Calculated properties

ZrP2 (Pnma) | r2SCAN | Zr 4d projected DOS at the Fermi level (states/eV per Zr atom): 0.18 | P 3p projected DOS at the Fermi level (states/eV per P atom): 0.073
Ba3Pt2Bi4 (C2/m) | r2SCAN+rVV10 | Ba 5d projected DOS at the Fermi level (states/eV per Ba atom): 0.16 | Pt 5d projected DOS at the Fermi level (states/eV per Pt atom): 0.17 | Bi 6s projected DOS at the Fermi level (states/eV per Bi atom): 0.013 | Bi 6p projected DOS at the Fermi level (states/eV per Bi atom): 0.28
RuBiAs (P21/c) | r2SCAN | Ru 4d projected DOS at the Fermi level (states/eV per Ru atom): 0.68 | Bi 6s projected DOS at the Fermi level (states/eV per Bi atom): 0.013 | Bi 6p projected DOS at the Fermi level (states/eV per Bi atom): 0.42 | As 4s projected DOS at the Fermi level (states/eV per As atom): 0.024 | As 4p projected DOS at the Fermi level (states/eV per As atom): 0.28
Ca3Zn8Al (R3m) | r2SCAN | Ca 3d projected DOS at the Fermi level (states/eV per Ca atom): 0.57 | Zn 3d projected DOS at the Fermi level (states/eV per Zn atom): 0.009 | Al 3p projected DOS at the Fermi level (states/eV per Al atom): 0.37
Pd5Ga2Sn (I4/mcm) | r2SCAN | Pd 4d projected DOS at the Fermi level (states/eV per Pd atom): 0.23 | Ga 4s projected DOS at the Fermi level (states/eV per Ga atom): 0.056 | Ga 4p projected DOS at the Fermi level (states/eV per Ga atom): 0.35 | Sn 5s projected DOS at the Fermi level (states/eV per Sn atom): 0.074 | Sn 5p projected DOS at the Fermi level (states/eV per Sn atom): 0.41
Sr2MnPt3Si4 (P-4m2) | r2SCAN | Sr 4d projected DOS at the Fermi level (states/eV per Sr atom): 0.34 | Mn 3d projected DOS at the Fermi level (states/eV per Mn atom): 0.50 | Pt 5d projected DOS at the Fermi level (states/eV per Pt atom): 0.24 | Si 3p projected DOS at the Fermi level (states/eV per Si atom): 0.38
Nb2Ni2Rh (P4/mbm) | r2SCAN | Nb 4d projected DOS at the Fermi level (states/eV per Nb atom): 0.51 | Ni 3d projected DOS at the Fermi level (states/eV per Ni atom): 0.23 | Rh 4d projected DOS at the Fermi level (states/eV per Rh atom): 0.24
La6GaSn (P4/mmm) | r2SCAN | La 5d projected DOS at the Fermi level (states/eV per La atom): 1.22 | La 4f projected DOS at the Fermi level (states/eV per La atom): 0.13 | Ga 4s projected DOS at the Fermi level (states/eV per Ga atom): 0.012 | Ga 4p projected DOS at the Fermi level (states/eV per Ga atom): 0.33 | Sn 5s projected DOS at the Fermi level (states/eV per Sn atom): 0.011 | Sn 5p projected DOS at the Fermi level (states/eV per Sn atom): 0.20
MgMn2Au4Al (P4/mmm) | r2SCAN | Mn 3d projected DOS at the Fermi level (states/eV per Mn atom): 0.36 | Au 5d projected DOS at the Fermi level (states/eV per Au atom): 0.060 | Al 3p projected DOS at the Fermi level (states/eV per Al atom): 0.36
CuNbSe2 (P21/m) | r2SCAN | Cu 3d projected DOS at the Fermi level (states/eV per Cu atom): 0.11 | Nb 4d projected DOS at the Fermi level (states/eV per Nb atom): 0.75 | Se 4p projected DOS at the Fermi level (states/eV per Se atom): 0.14
Sr3Pd4As4 (Pmmm) | r2SCAN | Sr 4d projected DOS at the Fermi level (states/eV per Sr atom): 0.21 | Pd 4d projected DOS at the Fermi level (states/eV per Pd atom): 0.22 | As 4s projected DOS at the Fermi level (states/eV per As atom): 0.022 | As 4p projected DOS at the Fermi level (states/eV per As atom): 0.39
Sc2MoB6 (P6/mmm) | r2SCAN | Sc 3d projected DOS at the Fermi level (states/eV per Sc atom): 0.17 | Mo 4d projected DOS at the Fermi level (states/eV per Mo atom): 0.53 | B 2p projected DOS at the Fermi level (states/eV per B atom): 0.043
ScPd2Au2 (C2/m) | r2SCAN | Sc 3d projected DOS at the Fermi level (states/eV per Sc atom): 0.75 | Pd 4d projected DOS at the Fermi level (states/eV per Pd atom): 0.24 | Au 5d projected DOS at the Fermi level (states/eV per Au atom): 0.085
Sr5Pa3O12 (P-62m) | r2SCAN | Sr 4d projected DOS at the Fermi level (states/eV per Sr atom): 0.033 | Pa 6d projected DOS at the Fermi level (states/eV per Pa atom): 0.005 | Pa 5f projected DOS at the Fermi level (states/eV per Pa atom): 2.10 | O 2p projected DOS at the Fermi level (states/eV per O atom): 0.011
Sr2Pt5Ga4 (Fmmm) | r2SCAN | Sr 4d projected DOS at the Fermi level (states/eV per Sr atom): 0.26 | Pt 5d projected DOS at the Fermi level (states/eV per Pt atom): 0.18 | Ga 4s projected DOS at the Fermi level (states/eV per Ga atom): 0.056 | Ga 4p projected DOS at the Fermi level (states/eV per Ga atom): 0.31
Y2Au4Zn (C2/m) | r2SCAN | Y 4d projected DOS at the Fermi level (states/eV per Y atom): 0.71 | Au 5d projected DOS at the Fermi level (states/eV per Au atom): 0.057 | Zn 3d projected DOS at the Fermi level (states/eV per Zn atom): 0.006
Ba2Rh4InSb3 (P-4m2) | r2SCAN | Ba 5d projected DOS at the Fermi level (states/eV per Ba atom): 0.52 | Rh 4d projected DOS at the Fermi level (states/eV per Rh atom): 0.69 | In 5s projected DOS at the Fermi level (states/eV per In atom): 0.065 | In 5p projected DOS at the Fermi level (states/eV per In atom): 0.57 | Sb 5s projected DOS at the Fermi level (states/eV per Sb atom): 0.042 | Sb 5p projected DOS at the Fermi level (states/eV per Sb atom): 0.48
MnFe2Co3Sn6 (P2/m) | r2SCAN | Mn 3d projected DOS at the Fermi level (states/eV per Mn atom): 0.26 | Fe 3d projected DOS at the Fermi level (states/eV per Fe atom): 0.41 | Co 3d projected DOS at the Fermi level (states/eV per Co atom): 0.68 | Sn 5s projected DOS at the Fermi level (states/eV per Sn atom): 0.031 | Sn 5p projected DOS at the Fermi level (states/eV per Sn atom): 0.21